Simulation summary

- ScPbSbBr2 (No. 187): rVV10 unit cell volume (5 atoms) 214.2 Å³
- NaAsF6 (No. 148): r2SCAN unit cell volume (hexagonal axes, 24 atoms) 293.0 Å³
- Rb4TlAc3O8 (No. 166): r2SCAN unit cell volume (hexagonal axes, Z = 3) 975.4 Å³
- AlB2-type CaGa2: TPSS unit cell volume 68.07 Å³, number of atoms in the cell 3, volume per atom 22.69 Å³
- HfZr2N4 (No. 62): r2SCAN unit cell volume 328.4 Å³, number of formula units Z 4, volume per atom 11.73 Å³
- Na2SbNbO6 (No. 148): SevenNet-l3i5+D3(BJ) (machine-learned potential) unit cell volume (hexagonal axes, 30 atoms) 356.1 Å³, volume per atom 11.87 Å³
- Li2MgCrRe2B6P12 (No. 36): HSE06 unit cell volume 1272 Å³, number of formula units Z 4
- MgHf3N4 (No. 221): rSCAN unit cell volume (Z = 1) 89.16 Å³
- trirutile Bi2MgO6: r2SCAN unit cell volume (Z = 2) 229.0 Å³
- TaIrCu4 (No. 216): PBEsol unit cell volume (Z = 4) 298.0 Å³
- TiAl2 (No. 59): SevenNet-0 (machine-learned potential) (remark: doubtful: it relaxed to a cell whose proportions differ from the given one's by over 8%) unit cell volume 98.29 Å³, number of atoms in the cell 6, volume per atom 16.38 Å³
- SeOF2 (No. 29): r2SCAN+rVV10 unit cell volume (Z = 4) 250.1 Å³